Computed values

A configurationally random alloy of Lu2Ru1.75Ti0.25O7 (space group #227) was studied in r²SCAN, where its alloy mixing energy E_mix equals 3.8 meV atom⁻¹, its Ω (regular solution model) equals 0.192 eV per shared site, its total spin moment per atom equals 0.00 μB per atom, its density equals 8.53 g/cc and its volume expansion relative to Vegard's rule equals 0.0 %. A random alloy of Cd0.938Rh0.062Se (space group P63mc) was studied in r²SCAN+rVV10, where its alloy mixing energy E_mix equals 40.0 meV atom⁻¹, its Ω (regular solution model) equals 1.366 eV per shared site, its total spin moment per atom equals 0.06 μB per atom, its density equals 5.65 g/cc and its volume expansion relative to Vegard's rule equals 0.7 %.